Calculated properties

tetragonal Rb₄SiTe₄ (P4₂/nmc); r2SCAN+rVV10; phonon free energy at 50 K: 16 meV/atom; phonon free energy at 100 K: 6 meV/atom; phonon free energy at 200 K: -28 meV/atom; phonon free energy at 298 K: -75 meV/atom; phonon free energy at 600 K: -261 meV/atom; phonon free energy at 1000 K: -567 meV/atom
Ho2SiO4S (Pbcm); r2SCAN meta-GGA; phonon free energy at 50 K: 71 meV/atom; phonon free energy at 100 K: 69 meV/atom; phonon free energy at 200 K: 59 meV/atom; phonon free energy at 298 K: 41 meV/atom; phonon free energy at 600 K: -48 meV/atom; phonon free energy at 1000 K: -220 meV/atom
PbFCl-type CaHCl (P4/nmm); r2SCAN meta-GGA; phonon free energy at 50 K: 79 meV/atom; phonon free energy at 100 K: 77 meV/atom; phonon free energy at 200 K: 66 meV/atom; phonon free energy at 298 K: 46 meV/atom; phonon free energy at 600 K: -46 meV/atom; phonon free energy at 1000 K: -221 meV/atom
monoclinic Tm₂OS₂ (P2₁/c); r2SCAN meta-GGA; phonon free energy at 50 K: 43 meV/atom; phonon free energy at 100 K: 40 meV/atom; phonon free energy at 200 K: 25 meV/atom; phonon free energy at 298 K: 0.0 meV/atom; phonon free energy at 600 K: -117 meV/atom; phonon free energy at 1000 K: -329 meV/atom
monoclinic InSbSe (Pm); r2SCAN+rVV10; phonon free energy at 50 K: 21 meV/atom; phonon free energy at 100 K: 14 meV/atom; phonon free energy at 200 K: -15 meV/atom; phonon free energy at 298 K: -54 meV/atom; phonon free energy at 600 K: -220 meV/atom; phonon free energy at 1000 K: -500 meV/atom
hexagonal AlPtZr (P6̄2m); r2SCAN meta-GGA; phonon free energy at 50 K: 32 meV/atom; phonon free energy at 100 K: 29 meV/atom; phonon free energy at 200 K: 10 meV/atom; phonon free energy at 298 K: -19 meV/atom; phonon free energy at 600 K: -151 meV/atom; phonon free energy at 1000 K: -386 meV/atom
PrPt3B (P4mm); r2SCAN meta-GGA; phonon free energy at 50 K: 33 meV/atom; phonon free energy at 100 K: 28 meV/atom; phonon free energy at 200 K: 6 meV/atom; phonon free energy at 298 K: -26 meV/atom; phonon free energy at 600 K: -167 meV/atom; phonon free energy at 1000 K: -413 meV/atom
monoclinic CrAlGa₂Se₆ (C2/c); r2SCAN meta-GGA; phonon free energy at 50 K: 31 meV/atom; phonon free energy at 100 K: 27 meV/atom; phonon free energy at 200 K: 7 meV/atom; phonon free energy at 298 K: -24 meV/atom; phonon free energy at 600 K: -160 meV/atom; phonon free energy at 1000 K: -401 meV/atom
hexagonal AlBaGe (P6̄m2); r2SCAN meta-GGA; phonon free energy at 50 K: 26 meV/atom; phonon free energy at 100 K: 20 meV/atom; phonon free energy at 200 K: -6 meV/atom; phonon free energy at 298 K: -42 meV/atom; phonon free energy at 600 K: -196 meV/atom; phonon free energy at 1000 K: -460 meV/atom
orthorhombic ordered Cd₀.₅Zn₀.₅Te₀.₅Se₀.₅ (I2₁2₁2₁); r2SCAN+rVV10; phonon free energy at 50 K: 22 meV/atom; phonon free energy at 100 K: 15 meV/atom; phonon free energy at 200 K: -12 meV/atom; phonon free energy at 298 K: -50 meV/atom; phonon free energy at 600 K: -211 meV/atom; phonon free energy at 1000 K: -484 meV/atom
inverse perovskite InDy₃N; r2SCAN meta-GGA; phonon free energy at 50 K: 30 meV/atom; phonon free energy at 100 K: 25 meV/atom; phonon free energy at 200 K: 3 meV/atom; phonon free energy at 298 K: -30 meV/atom; phonon free energy at 600 K: -174 meV/atom; phonon free energy at 1000 K: -424 meV/atom
orthorhombic Dy₂S₃ (Pnma); r2SCAN meta-GGA; phonon free energy at 50 K: 34 meV/atom; phonon free energy at 100 K: 31 meV/atom; phonon free energy at 200 K: 13 meV/atom; phonon free energy at 298 K: -15 meV/atom; phonon free energy at 600 K: -143 meV/atom; phonon free energy at 1000 K: -373 meV/atom
rhombohedral Ag₂MnB₂O₆ (R3̄); r2SCAN+U; phonon free energy at 50 K: 88 meV/atom; phonon free energy at 100 K: 86 meV/atom; phonon free energy at 200 K: 76 meV/atom; phonon free energy at 298 K: 60 meV/atom; phonon free energy at 600 K: -22 meV/atom; phonon free energy at 1000 K: -182 meV/atom
Al2WO6 (P-31m); r2SCAN meta-GGA; phonon free energy at 50 K: 85 meV/atom; phonon free energy at 100 K: 85 meV/atom; phonon free energy at 200 K: 81 meV/atom; phonon free energy at 298 K: 71 meV/atom; phonon free energy at 600 K: 9 meV/atom; phonon free energy at 1000 K: -127 meV/atom
tetragonal FeAg₂GeS₄ (I4̄); r2SCAN meta-GGA; phonon free energy at 50 K: 34 meV/atom; phonon free energy at 100 K: 29 meV/atom; phonon free energy at 200 K: 8 meV/atom; phonon free energy at 298 K: -22 meV/atom; phonon free energy at 600 K: -159 meV/atom; phonon free energy at 1000 K: -399 meV/atom
monoclinic CaSr₅S₆ (C2/m); r2SCAN+rVV10; phonon free energy at 50 K: 31 meV/atom; phonon free energy at 100 K: 28 meV/atom; phonon free energy at 200 K: 10 meV/atom; phonon free energy at 298 K: -19 meV/atom; phonon free energy at 600 K: -150 meV/atom; phonon free energy at 1000 K: -384 meV/atom
triclinic FeMo₂O₁₀ (P1̄); r2SCAN+rVV10; phonon free energy at 50 K: 71 meV/atom; phonon free energy at 100 K: 69 meV/atom; phonon free energy at 200 K: 58 meV/atom; phonon free energy at 298 K: 39 meV/atom; phonon free energy at 600 K: -53 meV/atom; phonon free energy at 1000 K: -230 meV/atom
Sr2TiO4 (P21/c); r2SCAN meta-GGA; phonon free energy at 50 K: 58 meV/atom; phonon free energy at 100 K: 55 meV/atom; phonon free energy at 200 K: 43 meV/atom; phonon free energy at 298 K: 22 meV/atom; phonon free energy at 600 K: -79 meV/atom; phonon free energy at 1000 K: -270 meV/atom
brannerite-type V₂MnO₆ (C2/m); r2SCAN+U; phonon free energy at 50 K: 73 meV/atom; phonon free energy at 100 K: 72 meV/atom; phonon free energy at 200 K: 64 meV/atom; phonon free energy at 298 K: 48 meV/atom; phonon free energy at 600 K: -34 meV/atom; phonon free energy at 1000 K: -197 meV/atom
rhombohedral SnIn₂ZnO₆ (R3); r2SCAN meta-GGA; phonon free energy at 50 K: 62 meV/atom; phonon free energy at 100 K: 60 meV/atom; phonon free energy at 200 K: 51 meV/atom; phonon free energy at 298 K: 33 meV/atom; phonon free energy at 600 K: -56 meV/atom; phonon free energy at 1000 K: -232 meV/atom